First-principles data

We ran r²SCAN on Sr$_{5}$Cr$_{2}$N$_{6}$ [C2/c] and found that its Sr rms displacement from equilibrium along a, ⟨u_a²⟩^(1/2), at 298 K is 0.101 Å, its root-mean-square displacement of strontium atoms along b at 298 K is 0.095 Å, its Sr c-axis RMS displacement at 298 K is 0.096 Å, its Cr rms displacement from equilibrium along a, ⟨u_a²⟩^(1/2), at 298 K is 0.071 Å, its root-mean-square displacement of chromium atoms along b at 298 K is 0.074 Å and its Cr c-axis RMS displacement at 298 K is 0.067 Å.
When BaMg$_{2}$CrH$_{8}$ [P$\bar{3}$m1] is calculated with r²SCAN shifted to the HSE06 gap, the long-wavelength refractive index is 2.38, the ε$_{∞}$ is 5.68, the 589 nm refractive index is 1.39, the optical birefringence (λ → ∞) is 0.517, the birefringence Δn at 589 nm is 1.410 and the E$_{onset}$ (direct absorption, α = 1/μm) is 1.48 eV.
We ran r²SCAN+rVV10 on CuPd$_{3}$O$_{8}$ [C2/m] and found that its E$_{exf}$ is 25.9 meV Å⁻², its E$_{exfol}$/atom is 68 meV/atom, its interlayer binding energy for an energetically more favourable stacking is 26.8 meV Å⁻² and its ionization potential (IP) of the isolated layer is 7.81 eV.
We ran r²SCAN+rVV10 on C2/m Ga2O3(100) on Fd-3m Si(100) (remark: this method missed its lab check) and found that its VBM of Ga$_{2}$O$_{3}$ relative to Si is -2.44 eV and its CBM of Ga$_{2}$O$_{3}$ relative to Si is -0.19 eV. Measurements on the interface of Si with Ga2O3 (amorphous) find a valence band offset of 3.5 eV (Si's edge is the higher, amorphous Ga2O3, by PLD, XPS Kraut method) and a conduction band offset of 0.2 eV (Ga2O3's edge is the higher, amorphous Ga2O3, by PLD, XPS Kraut method).
We ran PET-OMat-S (machine-learned potential) on HfMoV$_{4}$ [F$\bar{4}$3m] (remark: without LO-TO splitting) and found that its highest optical phonon frequency at Γ is 338 1/cm.
We ran HSE06 on the complex formed by a substitutional Si impurity at the Ga site and a substitutional Cl impurity at the O site in beta-Ga$_{2}$O$_{3}$ and found that its net spin magnetic moment m$_{s}$ at defect charge +2 is 0 μB.
When p-type conduction in Mg$_{3}$Hf$_{2}$TiN$_{6}$ [C2/m] is calculated with HSE06+SOC, the maximum S²σ/τ at 300 K is 15 ×10¹⁰ W/(m K² s), the maximum S²σ/τ at 600 K is 44 ×10¹⁰ W/(m K² s) and the maximum S²σ/τ at 900 K is 73 ×10¹⁰ W/(m K² s).
We ran HSE06 on Zn$_{2}$Al$_{2}$S$_{5}$ [P2$_{1}$] and found that its calculated bandgap energy is 4.29 eV.
When Cu$_{2}$PbGe$_{3}$As$_{6}$ [P1] is calculated with optB86b-vdW (remark: doubtful: it includes the strain energy of another functional's geometry), the mixing energy relative to CuGe$_{2}$As$_{3}$ and CuPb$_{2}$As$_{3}$ in the Cc structure is 9.843 meV/atom.
When Rb$_{2}$Np$_{2}$ZrS$_{6}$ [C2/m] is calculated with HSE06, the calculated E$_{g}$^dir is 1.43 eV.
We ran r²SCAN on Sc$_{6}$SiP$_{2}$Te$_{3}$ [C2/m] and found that its V$_{zz}$ at the Si nucleus is 0.20 ×10²¹ V/m², its η of the EFG at Si is 0.74, its V$_{zz}$ at the P nucleus is -0.12 ×10²¹ V/m² and its η of the EFG at P is 0.23.
We ran HSE06+SOC on In0.0625Ga0.9375P/In0.1875Al0.8125P on In0.0625Ga0.9375P(001) and found that its CBM of In$_{0.1875}$Al$_{0.8125}$P relative to In$_{0.0625}$Ga$_{0.9375}$P is -0.501 eV, its VBM of In$_{0.0625}$Ga$_{0.9375}$P relative to In$_{0.1875}$Al$_{0.8125}$P is 0.413 eV, its calculated energy gap of In$_{0.0625}$Ga$_{0.9375}$P is 2.208 eV and its calculated energy gap of In$_{0.1875}$Al$_{0.8125}$P is 2.120 eV.
When MnFe$_{2}$Ga$_{3}$ [C2/m] is calculated with r²SCAN, the shear elastic modulus is 64 GPa and the Young's modulus is 164 GPa.
When Fr$_{2}$KCrCl$_{6}$ [Fm$\bar{3}$m] is calculated with r²SCAN+U+rVV10 shifted to the HSE06 gap, the E$_{onset}$ (direct absorption, α = 10/μm) is 4.74 eV, the direct-transition absorption coefficient α(589 nm) is 0.00 per μm and the ideal solar cell efficiency for a 0.5 μm thick absorber with direct absorption only is 0.0 %.
When LaPtIn$_{4}$ [Cmcm] is calculated with r²SCAN, the stiffness matrix element C$_{11}$ is 127 GPa, the stiffness matrix element C$_{12}$ is 40.5 GPa, the stiffness matrix element C$_{13}$ is 72.8 GPa, the stiffness matrix element C$_{22}$ is 141 GPa, the stiffness matrix element C$_{23}$ is 49.4 GPa and the stiffness matrix element C$_{33}$ is 100 GPa.
We ran TASK on WTi2S5Te [P3m1] and found that its net magnetic moment μ is 0.07 μ_B/atom.
We ran HSE06 on GaAl4PAs4 [R3m] (+2.25% shear strain between [1-100] and [11-20]) and found that its calculated bandgap energy is 1.82 eV.
When Ir$_{2}$SnSb [Pmc2$_{1}$] is calculated with r²SCAN, the calculated bandgap energy is 0.00 eV.
When Y$_{4}$GeCSb [Cmcm] is calculated with r²SCAN, the L* is 70, the CIELAB a* (+ red, − green) is -2, the yellowness (b*) is 2 and the CIELAB chroma C* is 3.
When ZnPtF$_{6}$ [R$\bar{3}$] (at 600 K) is calculated with r²SCAN, the grain-interior phonon thermal conductivity parallel to a at 100 nm grain size is 2.6 W m-1 K-1, the single-grain lattice thermal conductivity κ$_{l}$ (b axis, 100 nm grain) is 2.6 W m-1 K-1 and the lattice contribution to the thermal conductivity along c within one grain of size 100 nm is 3.5 W m-1 K-1.
When 1L-WTeSe/1L-MgAl$_{2}$Se$_{4}$ is calculated with r²SCAN+rVV10 with HSE06 band edges, the CBM of WTeSe relative to MgAl$_{2}$Se$_{4}$ is -0.618 eV.
We ran r²SCAN+rVV10 on the (010) face of LiAlSi$_{2}$N$_{4}$ [Pc] and found that its semilocal ionisation potential IP = E$_{vac}$ − E$_{V}$ is 6.06 eV and its surface EA (semi-local DFT) is 0.90 eV.
We ran r²SCAN on Sc$_{2}$AuC [P6$_{3}$/mmc] and found that its spectral width of the hyperbolic regime is 0.00 eV and its average interband ε₂ between 800 and 2500 nm is 18.
When chalcopyrite AgAlTe$_{2}$(110) covered by cubic NiAl(110) is calculated with r²SCAN+rVV10, the d$_{min}$ (film–substrate) is 2.30 Å and the interface dipole is 0.48 eV.